r²SCAN predicts that tetragonal Li2PtF6 (P42/mnm, No. 136) has a rigidity modulus of 27.1 GPa, an elastic modulus (E) of 70.2 GPa, a Poisson ratio of 0.29, a density of 5.50 g cm⁻³, a K of 56.9 GPa and an AU of 1.8. Experiment gives Li2PtF6 (Na2SnF6 type, P21/c) a density of 5.41 g/cm³ (X-ray).
r²SCAN predicts that tetragonal Ni8In (I4/mmm, No. 139) has a rigidity modulus of 84.5 GPa, an elastic modulus (E) of 221 GPa, a Poisson ratio of 0.31, a density of 9.40 g cm⁻³, a K of 192 GPa and an AU of 0.85.
r²SCAN gives NiAlIO6 (P42nm) a rigidity modulus of 111 GPa, an elastic modulus (E) of 282 GPa, a Poisson ratio of 0.27, a density of 5.67 g cm⁻³, a K of 199 GPa and an AU of 0.82.
r²SCAN gives tetragonal DyCo2Ge2 (I4/mmm, No. 139) a rigidity modulus of 73.8 GPa, an elastic modulus (E) of 185 GPa, a Poisson ratio of 0.25, a density of 9.01 g cm⁻³, a K of 125 GPa and an AU of 0.13.
r²SCAN gives ilmenite-type CuVO3 (R-3) a rigidity modulus of 38 GPa and an elastic modulus (E) of 106 GPa.
r2SCAN+rVV10 gives monoclinic Y2SnSe4 (C2/m, No. 12) a rigidity modulus of 22.6 GPa, an elastic modulus (E) of 58.2 GPa, a Poisson ratio of 0.29, a density of 4.97 g cm⁻³, a K of 45.1 GPa and an AU of 0.20.
r²SCAN predicts that orthorhombic AuSn2 (Pnnm, No. 58) has a rigidity modulus of 17.7 GPa, an elastic modulus (E) of 48.9 GPa, a Poisson ratio of 0.38, a density of 9.50 g cm⁻³, a K of 66.2 GPa and an AU of 8.3. In experiments on AuSn2 (Pbca), the Young's modulus is 103 GPa (interfacial layer, nanoindentation). In experiments on AuSn2 (ε, orthorhombic, Pbca), the density is 10.07 g/cm³.
r²SCAN predicts that AuCu3-type YSn3 (Pm-3m) has a rigidity modulus of 18 GPa and an elastic modulus (E) of 49 GPa.
r²SCAN gives trigonal Sc3AsP2 (P-3m1, No. 164) a rigidity modulus of 66.3 GPa, an elastic modulus (E) of 162 GPa, a Poisson ratio of 0.23, a density of 3.89 g cm⁻³, a K of 98.8 GPa and an AU of 0.33.
r²SCAN gives orthorhombic Y3Au (Pnma, No. 62) a rigidity modulus of 21.4 GPa, an elastic modulus (E) of 56.5 GPa, a Poisson ratio of 0.32, a density of 6.62 g cm⁻³, a K of 51.1 GPa and an AU of 0.42.
r²SCAN gives monoclinic DyFeAl4 (P21/m, No. 11) a rigidity modulus of 58 GPa and an elastic modulus (E) of 144 GPa.
r²SCAN predicts that Sc4Ir7Sn6 (Im-3m) has a rigidity modulus of 89.8 GPa, an elastic modulus (E) of 228 GPa, a Poisson ratio of 0.27, a density of 11.9 g cm⁻³, a K of 166 GPa and an AU of 0.04.
r²SCAN predicts that rhombohedral PtAg3 (R-3m, No. 166) has a rigidity modulus of 44.4 GPa, an elastic modulus (E) of 120 GPa, a Poisson ratio of 0.36, a density of 13 g cm⁻³, a K of 139 GPa and an AU of 1.3.
r²SCAN gives tetragonal ScTi3Rh4 (P4/mmm, No. 123) a rigidity modulus of 49.0 GPa, an elastic modulus (E) of 135 GPa, a Poisson ratio of 0.38, a density of 8.20 g cm⁻³, a K of 184 GPa and an AU of 0.38.
r2SCAN+U predicts that orthorhombic TaVO4 (Cmmm, No. 65) has a rigidity modulus of 101 GPa, an elastic modulus (E) of 263 GPa, a Poisson ratio of 0.31, a density of 7.36 g cm⁻³, a K of 220 GPa and an AU of 1.7.
r²SCAN predicts that hexagonal ZrBeSi (P63/mmc, No. 194) has a rigidity modulus of 123 GPa, an elastic modulus (E) of 288 GPa, a Poisson ratio of 0.17, a density of 4.89 g cm⁻³, a K of 144 GPa and an AU of 0.12. In the lab, it shows a density of 4.95 g/cm³ (filled NiAs type, X-ray diffraction).